Calculated properties

[r2SCAN+rVV10] Li3NdTe3 (R-3) (remark: 4f moments left out): M_tot per f.u. = 0.00 μ_B
[HSE06+D3] AlI3 (No. 148): M_tot per f.u. = 0.00 μ_B
[HSE06+D3] HfGeTe3 (No. 62): M_tot per f.u. = 0.00 μ_B
[DFT (PBEsol)] Cu2In3Sn (No. 42): M_tot per f.u. = 0.00 μ_B
[DFT (PBE)] NbSiS (No. 71): M_tot per f.u. = 0.00 μ_B
[DFT-LDA] Y2IrCo3 (R-3m) (remark: other calculations of this phase find no net moment): M_tot per f.u. = 3.18 μ_B
[r2SCAN+rVV10] Bi16FeGe16Te47 (No. 1) (remark: the magnetic order is undecided): M_tot per f.u. = 4.0 μ_B
[r2SCAN+rVV10] Re3Te4Cl (No. 2): M_tot per f.u. = 0.00 μ_B
[r2SCAN meta-GGA] K2La2Zr3O10 (No. 14): M_tot per f.u. = 0.00 μ_B
[PBE+U] TlCr3TaO9 (P-6c2) (remark: another spin order may be lower): M_tot per f.u. = 6.01 μ_B
[DFT (PBE)] MnNiTe2 (No. 164): M_tot per f.u. = 3.35 μ_B
[r2SCAN meta-GGA] Sc3As2 (No. 148): M_tot per f.u. = 1.02 μ_B